{"compound": "C3Si5", "space_group": "#121", "method": "HISS", "conventional cell volume [Å³]": 195.1, "number of formula units Z": 2}
{"compound": "Rh3Ga2Ge5", "space_group": "#139", "method": "r²SCAN", "conventional cell volume [Å³]": 652.8, "number of atoms in the cell": 40}
{"compound": "CaHg2P2", "space_group": "#139", "method": "PBE+D3(BJ)", "conventional cell volume (Z = 2) [Å³]": 222.9}
{"compound": "Sr2TaNbN2O4", "space_group": "#100", "method": "GGA-PBEsol", "conventional cell volume (20 atoms) [Å³]": 260.7}
{"compound": "Ca3ZnN2O", "space_group": "#123", "method": "GGA-PBEsol", "conventional cell volume [Å³]": 104.7, "number of atoms in the cell": 7, "volume per atom [Å³]": 14.96}
{"compound": "SrPdTl", "space_group": "#189", "method": "HSE06", "conventional cell volume [Å³]": 232.3, "number of atoms in the cell": 9}
{"compound": "NbPd2", "space_group": "#63", "method": "MACE-MPA-0 (machine-learned potential)", "conventional cell volume [Å³]": 197.1, "number of formula units Z": 4}
{"compound": "HfTiVN3", "space_group": "#5", "method": "PET-OMat-S (machine-learned potential)", "conventional cell volume [Å³]": 122.5, "number of atoms in the cell": 12}